Calculated properties

| formula | space group | system | functional | result |
|---|---|---|---|---|
| TaW₃Si₈ | No. 123 | - | r2SCAN | formation energy from the elements -0.32 eV per atom |
| cubic zirconium nitride(001) slab | - | 15.9 Å thin film | PBEsol | D(E) averaged from about 0.2 eV below to about 0.2 eV above EF 0.339 states/eV per atom |
| Ag₃Cu₃Sn₂ | No. 187 | - | MACE-MPA-0 (machine-learned potential) | formation energy from the elements 0.07 eV per atom |
| Fe₂PdP | No. 121 | - | r2SCAN | density 8.13 g/cc; atomization energy per atom 4.45 eV per atom; electronic DOS g(EF) 0.458 per eV per atom |
| KAu₂ | No. 191 | - | r2SCAN | bulk resistivity at room temperature 12.3 micro-ohm cm |
| LiNiF₂ | No. 12 | - | r2SCAN+U | maximum on-site magnetic moment 1.01 μ_B; saturation magnetic polarisation Js 0.00 T; min(E_non-FM) − EFM -10.6 meV per magnetic atom |
| potassium trithiostannate | No. 36 | - | HSE06 | theoretical electronic band gap 2.39 eV |
| LiFeSe2 | I-42d | - | HSE06 | theoretical Eg (direct) 2.31 eV; density 3.92 g/cc |
| zinc telluride | - | under biaxial strain of -1.5% in the (001) plane | PET-OMAD-S (machine-learned potential) | strain energy per atom 2.620 meV atom⁻¹; half-trace of the in-plane stress tensor (compression negative) -1.009 GPa |
| CsAs₄O₆Cl | No. 191 | - | HSE06+D3 | total magnetic moment per atom 0.00 μB/atom |
| K₂TaO₃(OH) | No. 8 | - | r2SCAN | bulk modulus K 68 GPa |
| AgI | P3m1 | - | r2SCAN+rVV10 | total magnetic moment per atom 0.00 μB/atom |